Simulation summary

## LiRhIn₂ in Fm3̄m
rev-vdW-DF2 results
bulk modulus: 91 GPa

## Ti₂RuAl in P4/mmm
r²SCAN results
volume: 15.1 Å³/atom

## ZrTa₅B₄C₄ in R3̄m
r²SCAN results
density: 12.30 g/cm³
energy above competing phases: 10 meV/atom
cohesive energy: 7.96 eV/atom
states at Fermi level: 0.27 per eV per atom

## B2 ZrRu in Pm3̄m
r²SCAN results
resistivity at 300 K: 6.2 μΩ cm

## MgZnTeSe in R3m
derived from G₀W₀@HSE06 results
widening of HSE06's gap by G0W0: 0.67 eV

## zinc-blende AlAs in F4̄3m
PBE results
calculated band gap: 1.70 eV
measured: band gap = 2.2 eV (zinc blende, 300 K)

## Ho₂CF₂ in P3̄m1
Boltzmann equation in r2SCAN results
share of the lattice thermal conductivity that is tunnelling between modes at 300 K by the Boltzmann equation in r2SCAN: 4 %
mean lattice thermal conductivity in r2SCAN at 300 K: 6.7 W/(m K)
ratio of the best direction's lattice thermal conductivity to the worst's at 300 K by the Boltzmann equation in r2SCAN: 1.61
lattice thermal conductivity in its worst direction at 300 K by the Boltzmann equation in r2SCAN: 4.77 W/(m K)
mean width of the phonons, as a share of their frequency, in r2SCAN at 300 K: 2.6 %

## RaAuAs in Cmcm
r2SCAN+rVV10 results
formation energy: -0.91 eV/atom